Computed values

tetragonal intermetallic Mg₄Ag₅Sn in P4/mmm, no. 123 by r2SCAN (remark: metallic, and in good metals electrons carry most of the heat) -> K/G 2.81, longitudinal elastic wave velocity (vl) 3.97 km/s, shear-wave speed cs 1.95 km/s, average speed of sound 2.19 km/s, θ_Debye 246 K, minimum phonon thermal conductivity 0.62 W/mK
orthorhombic manganese scandium indium sulfide MnScInS₃ in Cmcm, no. 63 by r2SCAN -> K/G 1.36, longitudinal elastic wave velocity (vl) 3.71 km/s, shear-wave speed cs 2.26 km/s, average speed of sound 2.50 km/s, θ_Debye 265 K, minimum phonon thermal conductivity 0.58 W/mK
monoclinic lithium calcium protactinium sulfide Li₃Ca₂PaS₆ in C2/m, no. 12 by r2SCAN -> K/G 1.78, longitudinal elastic wave velocity (vl) 4.50 km/s, shear-wave speed cs 2.55 km/s, average speed of sound 2.84 km/s, θ_Debye 306 K, minimum phonon thermal conductivity 0.70 W/mK
orthorhombic calcium gallium germanide Ca₂Ga₃Ge in Pmm2, no. 25 by r2SCAN (remark: metallic, and in good metals electrons carry most of the heat) -> K/G 1.29, longitudinal elastic wave velocity (vl) 5.06 km/s, shear-wave speed cs 3.12 km/s, average speed of sound 3.44 km/s, θ_Debye 362 K, minimum phonon thermal conductivity 0.79 W/mK